r2SCAN+U run on bismuth zinc chromium oxide Bi2ZnCrO6 (space group No. 1) finished: average chromium spin moment with its induced spin polarisation included = 2 μ_B
r2SCAN+U+rVV10 run on Ba2MnI6 (space group P21/c) finished: average manganese spin moment with its induced spin polarisation included = 5 μ_B
r²SCAN run on zinc manganese selenide Zn3MnSe4 (space group No. 121) finished: average manganese spin moment with its induced spin polarisation included = 5 μ_B
r²SCAN run on Gd2Zr2O7 (gadolinium zirconate) (space group No. 12) finished: average gadolinium spin moment with its induced spin polarisation included = 7 μ_B
r2SCAN+U run on Tb2Cu(SO4)2(TeO3)2 (space group No. 2) finished: average copper spin moment with its induced spin polarisation included = 1 μ_B
r²SCAN run on intermetallic Zr6CrRu5 (space group No. 71) finished: average chromium spin moment with its induced spin polarisation included = 1.93 μ_B
r²SCAN run on strontium nickel ruthenium oxide Sr3NiRu2O9 (space group No. 164) finished: average nickel spin moment with its induced spin polarisation included = 1.91 μ_B, average ruthenium spin moment with its induced spin polarisation included = 2.79 μ_B
r²SCAN run on calcium aluminum ruthenium oxide Ca2AlRuO6 (space group No. 123) finished: average ruthenium spin moment with its induced spin polarisation included = 2.62 μ_B
r2SCAN+U+rVV10 run on V(C4O4)(OH)·3H2O (space group No. 2) finished: average vanadium spin moment with its induced spin polarisation included = 2 μ_B
r²SCAN run on calcium rhodium zirconium oxide Ca2RhZrO6 (space group No. 14) finished: average rhodium spin moment with its induced spin polarisation included = 1 μ_B
r²SCAN run on Cs2MoI6 (space group Fm-3m) finished: average molybdenum spin moment with its induced spin polarisation included = 2.03 μ_B
r²SCAN run on strontium lanthanum iridium oxide SrLa2IrO6 (space group No. 14) finished: average iridium spin moment with its induced spin polarisation included = 1 μ_B
r2SCAN+U+rVV10 run on CoCl2·6H2O (space group No. 12) finished: average cobalt spin moment with its induced spin polarisation included = 3 μ_B
r²SCAN run on Ba2FeO3F (space group P4/nmm) finished: average iron spin moment with its induced spin polarisation included = 4.73 μ_B
r²SCAN run on RhRuTaO6 (space group P42nm) finished: average ruthenium spin moment with its induced spin polarisation included = 1.82 μ_B
r2SCAN+U+rVV10 run on potassium lead cobalt chloride KPbCoCl5 (space group No. 15) finished: average cobalt spin moment with its induced spin polarisation included = 3 μ_B